{"formula": "ditantalum nitride (Ta2N)", "sg": "Pnnm, #58", "case": "spin-orbit: if heavy", "xc": "the bands' velocities (r2SCAN, with PBEsol's spin-orbit correction)", "plasma energy ħω_p calculated with r2SCAN, including any SOC shift [eV]": 5.18}